Calculated properties

When Sc$_2$Ni$_9$Al [P4/mmm, No. 123] is calculated with r2SCAN meta-GGA, the energy above hull (E$_{hull}$) is 25 meV per atom, the atomization energy per atom is 4.84 eV/atom, the D(E$_F$) is 0.67 per eV per atom, the band-structure Sommerfeld coefficient γ$_{band}$ is 18.8 mJ/(mol K²) and the mass density is 7.50 g cm⁻³.